Task: estimate the MACE-MPA-0 (machine-learned potential) result for monoclinic cobalt monogermanide (C2/m).
Answer: cell volume (Z = 8) 211.5 Å³

Q: What does PBE give for PbCdSe2 (P3m1)?
A: The volume of the conventional unit cell is 139.1 Å³ and the number of atoms in the cell is 4.

Task: estimate the r2SCAN+D4 result for SiPCl (Pca2<sub>1</sub>).
Answer: cell volume V (Z = 4) 276.5 Å³

Q: What does HSE06 give for ZnBe<sub>4</sub>S<sub>5</sub> (I-4)?
A: The cell volume (Z = 2) is 305.8 Å³.

Task: estimate the PBEsol result for Mg<sub>3</sub>NF<sub>3</sub> (Pm-3m).
Answer: unit-cell volume (Z = 1) 74.64 Å³ and volume per atom 10.66 Å³

Q: What does r2SCAN give for Ni<sub>2</sub>PtGa (P4/mmm)?
A: The volume of the conventional unit cell is 49.96 Å³ and the number of atoms in the cell is 4.

Q: What does r2SCAN give for Zn3BN3 (P31c)?
A: The volume of the unit cell is 350.0 Å³, the number of formula units Z is 4 and the volume per atom is 12.50 Å³.

Q: What does r2SCAN give for Mn<sub>3</sub>Pb (Pm-3m) (remark: not the ground state)?
A: The unit cell volume (4 atoms) is 72.92 Å³ and the volume per atom is 18.23 Å³.

Task: estimate the PBEsol result for TeSO<sub>4</sub> (Ima2).
Answer: cell volume V (24 atoms) 356.1 Å³

Q: What does r2SCAN give for Sr<sub>3</sub>TiNb<sub>4</sub>O<sub>15</sub> (Pc)?
A: The volume of the conventional unit cell (46 atoms) is 617.3 Å³.

Q: What does PBEsol give for Ga<sub>2</sub>Al<sub>2</sub>PSbAs<sub>2</sub> (Pm)?
A: The unit cell volume (8 atoms) is 188.3 Å³.

Q: What does PBE0 give for BaSr<sub>3</sub>O<sub>4</sub> (Pm-3m)?
A: The conventional cell volume is 145.7 Å³ and the number of formula units Z is 1.

Q: What does r2SCAN give for Y<sub>3</sub>PtAl<sub>3</sub>Ge<sub>2</sub> (P-62m)?
A: The unit-cell volume is 177.9 Å³ and the number of formula units Z is 1.

Task: estimate the PBEsol+D3(BJ) result for CuCd<sub>2</sub>GaSe<sub>4</sub> (I-42m).
Answer: unit-cell volume (Z = 2) 383.0 Å³

Task: estimate the r2SCAN result for SrMgNH (R3m).
Answer: conventional cell volume (hexagonal axes) 183.4 Å³ and number of formula units Z 3

Task: estimate the PET-OMat-S (machine-learned potential) result for U2OsC2 (I4/mmm).
Answer: volume of the unit cell 148.9 Å³ and number of formula units Z 2

Q: What does MS2 give for half-Heusler LiAlSi?
A: The cell volume V is 206.0 Å³ and the number of atoms in the cell is 12.

Task: estimate the MACE-MPA-0 (machine-learned potential) result for CsTlP<sub>2</sub>S<sub>6</sub> (Imm2).
Answer: unit-cell volume 610.6 Å³, number of atoms in the cell 20 and volume per atom 30.53 Å³

Q: What does r2SCAN+rVV10 give for tetragonal RbK2SeF (P4/mmm, No. 123)?
A: The unit cell volume is 137.0 Å³, the number of formula units Z is 1 and the volume per atom is 27.40 Å³.

Q: What does r2SCAN+SOC give for ordered Mg<sub>0.5</sub>Zn<sub>0.5</sub>Ti (P4mm)?
A: The cell volume V is 69.11 Å³ and the number of atoms in the cell is 4.

Q: What does HSE06 give for Ba2VInAl2S8 (P-42m)?
A: The unit cell volume (14 atoms) is 380.5 Å³.

Task: estimate the PET-OMAD-S (machine-learned potential) result for Sr2Ir2GaSi (P4mm).
Answer: unit cell volume 136.2 Å³ and number of atoms in the cell 6

Task: estimate the PBEsol result for CaGeTe<sub>2</sub> (P4/mmm).
Answer: volume of the conventional unit cell (4 atoms) 114.6 Å³

Q: What does r2SCAN+SOC give for Na3ZnF6 (R3)?
A: The volume of the conventional unit cell (hexagonal axes, 30 atoms) is 381.0 Å³.